DFT results

When In3Ti2N5 [P3, No. 143] is calculated with r2SCAN, the volume of the unit cell (Z = 8) is 1092 Å³. We ran EAM (force field) on NiAgAl2 [R-3m, No. 166] (remark: doubtful: it relaxed to a cell whose proportions differ from the given one's by over 8%) and found that its volume of the unit cell (hexagonal axes) is 185.9 Å³ and its number of formula units Z is 3. We ran BEEF-vdW on Cd3SSe2 [Immm, No. 71] and found that its volume of the unit cell is 279.5 Å³ and its number of atoms in the cell is 12. We ran r²SCAN+rVV10+SOC on HfTiInAl [I4/mmm] and found that its volume of the unit cell is 296.4 Å³, its number of atoms in the cell is 16 and its volume per atom is 18.53 Å³.